Within r²SCAN, Cs1 F8 K3 Rb4 (space group R-3m) is found to have a mean Bader charge (Cs) of 0.88 e, a mean Bader charge (Rb) of 0.88 e, a mean Bader charge (K) of 0.88 e and a mean Bader charge (F) of -0.88 e.
Within r²SCAN, rutile PtO2 (space group P42/mnm) is found to have a mean Bader charge (Pt) of 1.75 e and a mean Bader charge (O) of -0.87 e.
Pd1 Rh1 Ru1 (space group P4/nmm) was studied in r²SCAN, where its mean Bader charge (Ru) equals 0.11 e, its mean Bader charge (Rh) equals -0.05 e and its mean Bader charge (Pd) equals -0.06 e.
Within r²SCAN, Al2 Hf1 Rh3 (space group P4/mmm) is found to have a mean Bader charge (Hf) of 1.57 e, a mean Bader charge (Rh) of -1.87 e and a mean Bader charge (Al) of 2.02 e.
CsNiPO4·6H2O (space group F-43m) was studied in r²SCAN+U, where its mean Bader charge (Cs) equals 0.92 e, its mean Bader charge (Ni) equals 1.46 e, its mean Bader charge (H) equals 0.65 e, its mean Bader charge (P) equals 3.86 e and its mean Bader charge (O) equals -1.40 e.
In1 Pu2 Te6 Tl3 (space group C2/m) was studied in r²SCAN+rVV10, where its mean Bader charge (Tl) equals 0.47 e, its mean Bader charge (In) equals 0.94 e, its mean Bader charge (Pu) equals 1.59 e and its mean Bader charge (Te) equals -0.92 e.
C12H16CdK2N12O16 (space group C2/m) was studied in r²SCAN+rVV10, where its mean Bader charge (K) equals 0.91 e, its mean Bader charge (Cd) equals 1.37 e, its mean Bader charge (C) equals 1.97 e, its mean Bader charge (O) equals -1.26 e, its mean Bader charge (N) equals -1.34 e and its mean Bader charge (H) equals 0.58 e.
I5 Sb1 Tl2 (space group C2/m) was studied in r²SCAN+rVV10, where its mean Bader charge (Tl) equals 0.62 e, its mean Bader charge (Sb) equals 1.03 e and its mean Bader charge (I) equals -0.45 e.
Within r²SCAN, Gd2 Ni1 Pt2 Sn3 Y1 (space group Amm2) is found to have a mean Bader charge (Gd) of 1.58 e, a mean Bader charge (Y) of 1.73 e, a mean Bader charge (Ni) of -0.74 e, a mean Bader charge (Pt) of -1.75 e and a mean Bader charge (Sn) of -0.22 e.
Ag4 Al1 Mg3 (space group R-3m) was studied in r²SCAN, where its mean Bader charge (Mg) equals 1.57 e, its mean Bader charge (Ag) equals -1.38 e and its mean Bader charge (Al) equals 0.82 e.
ZrNbZn4 (space group F-43m) was studied in r²SCAN, where its mean Bader charge (Zr) equals 1.30 e, its mean Bader charge (Nb) equals 0.49 e and its mean Bader charge (Zn) equals -0.45 e.
Within r²SCAN, Ga4 Ge3 Mg1 Sr2 (space group P-4m2) is found to have a mean Bader charge (Sr) of 1.38 e, a mean Bader charge (Mg) of 1.46 e, a mean Bader charge (Ga) of -0.45 e and a mean Bader charge (Ge) of -0.81 e.
Ba13 Bi11 O36 (space group P-1) was studied in r²SCAN, where its mean Bader charge (Ba) equals 1.60 e, its mean Bader charge (Bi) equals 2.29 e and its mean Bader charge (O) equals -1.28 e.
Within r²SCAN, Na2Cd3Si3O10 (space group C2/c) is found to have a mean Bader charge (Na) of 0.88 e, a mean Bader charge (Cd) of 1.37 e, a mean Bader charge (Si) of 3.30 e and a mean Bader charge (O) of -1.58 e.
C36H28Fe3N10S2 (space group P-1) was studied in r²SCAN+rVV10, where its mean Bader charge (Fe) equals 1.01 e, its mean Bader charge (C) equals 0.07 e, its mean Bader charge (N) equals -0.87 e, its mean Bader charge (H) equals 0.10 e and its mean Bader charge (S) equals 0.16 e.
Within r²SCAN, HfTiC (space group P3m1) is found to have a mean Bader charge (Hf) of 0.94 e, a mean Bader charge (Ti) of 1.24 e and a mean Bader charge (C) of -2.18 e.